Simulation summary

Calculations on AuCsS (space group Cmcm, #63) with MACE-MPA-0 (machine-learned potential) (remark: doubtful: it relaxed to a cell whose proportions differ from the given one's by over 8%) yield a cell volume (12 atoms) of 432.7 Å³.
With r2SCAN, we obtain for Nb3Ta4Ba2O8S2 (space group I4/mmm, #139) a volume of the conventional unit cell of 583.3 Å³ and a number of formula units Z of 2.